Computed values

[r²SCAN with HSE06 band edges] tetragonal strontium magnesium tungstate, magnesium antisite on the strontium site (remark: further charges may be stable): (2+/0) charge transition level above the VBM = 0.82 eV, (2+/0) charge transition level below the CBM = 3.63 eV
[r²SCAN+rVV10] hexagonal YB2(11-20)/monoclinic La2Si2O7(011) interface (remark: this method failed a lab check: work of separation): work of separation = 1.68 J m-2
[HSE] Ca2LaNbO6 (calcium lanthanum niobium oxide) (space group R3), oxygen vacancy, Wyckoff position 9b at (0.07, 0.67, 0.28) (remark: further charges may be stable): (2+/+) charge transition level above the VBM = 3.55 eV, (2+/+) charge transition level below the CBM = 1.77 eV, (+/0) charge transition level above the VBM = 4.20 eV, (+/0) charge transition level below the CBM = 1.12 eV
[r²SCAN] Ta2O5 (tantalum(V) oxide) (space group Cmmm), magnesium substitutional on tantalum, on 1 of 8 sublattice sites: net spin magnetization integrated over the cell = 3 μ_B, largest local magnetic moment (spin contribution) = 0.953 μ_B
[r²SCAN] Ta-Rh compound Ta4Rh5 (space group I4/mmm), (110) facet, terminated by a half-occupied layer of Rh, with 2 Ta beneath: half the trace of the surface stress tensor (tensile positive) = 2.3 N/m
[r²SCAN+rVV10] a-(Al2O3)0.29(TiO2)0.387(HfO2)0.323 (remark: a learned potential made the glass): vibrational specific heat (harmonic, T = 500 K) = 0.597 J/(g K), vibrational specific heat (harmonic, T = 600 K) = 0.623 J/(g K)
[r²SCAN] AgAuSnO2 (space group C2/c): cell volume per atom = 16.9 A^3/atom
[r²SCAN] amorphous HfO2, interstitial F, mean over sites (remark: the same calculation in HSE06 failed its lab check; a learned potential made the glass): (0/-) charge transition level above the VBM = 0.28 eV
[HSE06 with spin–orbit coupling] Ba3YIrO6 (barium yttrium iridium oxide) (space group R-3c), mobile electrons: max. power factor/τ (Seebeck magnitude ≥ 100 μV/K, T = 300 K) = 15 ×10¹⁰ W/(m K² s)
[r²SCAN] Hg2INaO2 (space group P6222): max. EO coefficient rij = 0.02 pm/V, largest product of the cubed refractive index and the Pockels coefficient = 0.22 pm/V, maximum n³r/ε with ε along the applied field = 0.02 pm/V
[r²SCAN] Ba2CuF6 (barium copper fluoride) (space group Cmce), (110) facet, F-terminated, with Ba beneath: half the trace of the surface stress tensor (tensile positive) = 0.5 N/m
[r²SCAN] a-O60La40, interstitial potassium, avg. over sites (remark: the same calculation in HSE06 failed its lab check; a learned potential made the glass): (+/0) charge transition level above the VBM = 3.28 eV
[r²SCAN] S2SbY3 (space group P-3m1): 400–700 nm absorption cross section per volume of a sphere in water in the small-particle limit = 26 μm²/μm³, 700–1350 nm absorption cross section per volume of a sphere in water in the small-particle limit = 13 μm²/μm³
[HSE] AgZn2AlSe4 (silver zinc aluminum selenide) (space group I-42m), (100) facet, thickness t = 14.4 Å: specific surface energy = 0.58 J m-2
[r²SCAN] WFe3C (tungsten iron carbide) (space group P4/mmm): μ_0M (r2SCAN) = 0.00 T
[PBEsol+DMFT at 600 K] GdFeO3-type bismuth manganese trioxide, double counting: following, bands: pbesol, kelvin: 600: percentage of magnetic-ion-derived states at the poorer edge of the DMFT gap Eg, reported as 0 if Eg is zero or set by a wide band = 0.00 %
[r²SCAN] Zr2Rh3Zn2 (space group C2/m): B0 = 148 GPa
[r²SCAN] Ni-Cu-Ga compound Ni2CuGa2 (space group P4/mbm): imaginary part of the dielectric constant due to interband transitions at 3 eV = 12, imaginary part of the dielectric constant due to interband transitions at 5 eV = 11
[r²SCAN+U] Fe3O16P4V (space group Pm): elastic stiffness constant C11 = 134 GPa, elastic stiffness constant C12 = 7.4 GPa, elastic stiffness constant C13 = 52.5 GPa, elastic stiffness constant C22 = 139 GPa, elastic stiffness constant C23 = 3.0 GPa, elastic stiffness constant C33 = 167 GPa
[r²SCAN] TiTaAl (space group Pnma): imaginary part of the dielectric constant due to interband transitions at 3 eV = 20, imaginary part of the dielectric constant due to interband transitions at 5 eV = 8.3
[r²SCAN+U] Cs2RbWF6 (cesium rubidium tungsten fluoride) (space group Fm-3m): n-type DOS effective mass = 0.29 m₀, effective conduction band density of states (300 K) = 3.9e+18 per cm³, energy offset of the next same-spin conduction band = 1.36 eV, energy separation to the opposite-spin conduction band minimum = 0.27 eV, mh = 24 m₀, mdh* = 27 m₀
[r²SCAN] Zr-Ni-Au compound Zr3Ni8Au (space group P3m1): elastic stiffness constant C11 = 314 GPa, elastic stiffness constant C12 = 135 GPa, elastic stiffness constant C13 = 121 GPa, elastic stiffness constant C33 = 305 GPa, elastic stiffness constant C44 = 60.9 GPa, elastic stiffness constant C14 = -6.3 GPa
[r²SCAN+rVV10 with HSE06 band edges] C7H6Cl2N4 (space group P21/c), sulfur substitutional on chlorine, 4e (0.39, 0.1, 0.78): zero-phonon energy for hole capture at a centre of charge -1 = 2.19 eV, reorganisation energy λ for hole capture by a centre of charge -1 = 0.18 eV, avg. phonon energy (h⁺ capture at q = -1) = 97 meV, classical barrier height Eb for nonradiative h⁺ capture at q = -1 = 5.51 eV, emission maximum assuming radiative hole capture by a center of charge -1 = 2.01 eV, emission bandwidth at room temperature for hole capture by a center of charge -1 = 0.32 eV
[r²SCAN] V6O7 (space group R-3): B0 = 185 GPa